Calculated properties

- Mg₂Hg₂ZnSe₅ (magnesium mercury zinc selenide) [Imm2]: DFT-r2SCAN directional harmonic mean hole mass ⟨1/mh*⟩⁻¹ 0.298 m_e
- ZnCd₃STe₃ [R3m]: mTASK directional harmonic mean hole mass ⟨1/mh*⟩⁻¹ 0.354 m_e
- K₄IBrCl₂F₄ [Amm2]: DFT-PBEsol directional harmonic mean hole mass ⟨1/mh*⟩⁻¹ 1.518 m_e, Hill shear modulus 4.30 GPa, VRH Young's modulus 12.06 GPa, highest Gamma-point phonon wavenumber of the calculated cell 355.1 cm^-1, mixing enthalpy with respect to I4mm K₂BrClF₂ and I4mm K₂IClF₂ -0.647 meV/atom, Poisson's ratio νH in the Hill approximation 0.402
- Mo₂SSe₂Te [Cm]: DFT (LDA) directional harmonic mean hole mass ⟨1/mh*⟩⁻¹ 1.276 m_e
- RbAlBr₅Cl [P1]: r2SCAN+D3(BJ)-ATM (remark: doubtful) directional harmonic mean hole mass ⟨1/mh*⟩⁻¹ 6.029 m_e
- Ruddlesden-Popper dibarium stannate [I4/mmm]: TASK (remark: doubtful) directional harmonic mean hole mass ⟨1/mh*⟩⁻¹ 1.891 m_e
- Ag₈Si₃GeS₁₂ [P1]: DFT-PBEsol directional harmonic mean hole mass ⟨1/mh*⟩⁻¹ 1.690 m_e
- PbBiF5 [C2/c]: DFT-r2SCAN (remark: doubtful) directional harmonic mean hole mass ⟨1/mh*⟩⁻¹ 0.666 m_e
- LiSb3O8 [P21/c]: DFT-PBEsol (remark: doubtful) directional harmonic mean hole mass ⟨1/mh*⟩⁻¹ 2.069 m_e
- Sc₂O₂S (scandium oxysulphide) [P-3m1]: TASK directional harmonic mean hole mass ⟨1/mh*⟩⁻¹ 0.759 m_e
- BaPbHgO₂Br₂ [Cm]: DFT-r2SCAN (remark: doubtful) directional harmonic mean hole mass ⟨1/mh*⟩⁻¹ 2.381 m_e
- monoclinic hafnium(IV) oxide [P2₁/c]: rSCAN directional harmonic mean hole mass ⟨1/mh*⟩⁻¹ 2.464 m_e
- BaSrZr₂O₆ (barium strontium zirconium oxide) [Imm2]: LMBJ (remark: doubtful) directional harmonic mean hole mass ⟨1/mh*⟩⁻¹ 2.774 m_e
- C9H3Cl2NO2S [C2/c], at 1.5 GPa: HSE06+D3 (remark: doubtful) directional harmonic mean hole mass ⟨1/mh*⟩⁻¹ 4.974 m_e
- LiH₃NBr [P2₁]: DFT (LDA) (remark: doubtful) directional harmonic mean hole mass ⟨1/mh*⟩⁻¹ 1.372 m_e
- Rb2InScS4 [P2/m]: DFT-PBEsol (remark: doubtful) directional harmonic mean hole mass ⟨1/mh*⟩⁻¹ 1.034 m_e
- Mg2ScNbO6 [Fm-3m]: DFT-r2SCAN (remark: doubtful) directional harmonic mean hole mass ⟨1/mh*⟩⁻¹ 1.537 m_e
- Hg₂Mg₃S₄Se [R3m], with the lattice vectors of Pb₂Mg₃S₄Se: DFT-r2SCAN directional harmonic mean hole mass ⟨1/mh*⟩⁻¹ 0.332 m_e
- Si₂H₂Cl₄ [P2₁/c]: HSE06+D3(BJ) (remark: doubtful) directional harmonic mean hole mass ⟨1/mh*⟩⁻¹ 5.541 m_e
- Au₂CdGeSe₂S₂ [P1]: DFT-r2SCAN directional harmonic mean hole mass ⟨1/mh*⟩⁻¹ 0.597 m_e
- YScGa2N4 [R3m]: DFT-PBEsol directional harmonic mean hole mass ⟨1/mh*⟩⁻¹ 0.556 m_e
- ordered Mg₀.₈Cd₀.₂O [C2/m]: AM05 (remark: doubtful) directional harmonic mean hole mass ⟨1/mh*⟩⁻¹ 1.944 m_e
- BiSe₂ (bismuth diselenide) [C2/m], (001)-plane biaxial strain: +0.75%: rev-vdW-DF2 directional harmonic mean hole mass ⟨1/mh*⟩⁻¹ 0.220 m_e, strain energy Es 0.900 meV/atom, ⟨σ∥⟩ (tension positive) 0.720 GPa
- ZrSe2 [Pca21]: WC directional harmonic mean hole mass ⟨1/mh*⟩⁻¹ 0.280 m_e